DFT results

* Ru3B4 in Immm, #71: r2SCAN magnetic moment per formula unit 0.00 μB
* cubic PrH3: r2SCAN (remark: 4f moments left out) magnetic moment per formula unit 0.00 μB
* TiCu3O4 in P-1, #2: r2SCAN+U magnetic moment per formula unit 0.00 μB
* ε-NbN in P63/mmc, #194: r2SCAN magnetic moment per formula unit 0.00 μB
* Nd2CN2O2 in P-3m1, #164: PBEsol (remark: other calculations of this phase find no net moment) magnetic moment per formula unit 6.00 μB
* SnTiTe in P4/nmm, #129: r2SCAN magnetic moment per formula unit 0.00 μB
* CaBeAsI in P-3m1: rev-vdW-DF2 magnetic moment per formula unit 0.00 μB
* Sc21KB24Sb6N6 in P-62m, #189: PBEsol magnetic moment per formula unit 0.00 μB
* Li8Sr3Ca3CuP3N12 in P21: HSE06 magnetic moment per formula unit 0.00 μB
* Sr3PaV2O9 in P1: r2SCAN+U magnetic moment per formula unit 3.0 μB
* SnBeMg11Si11As24 in P1, #1: r2SCANh magnetic moment per formula unit 0.00 μB
* BaSb2 in P21/m, #11: r2SCAN+rVV10 magnetic moment per formula unit 0.00 μB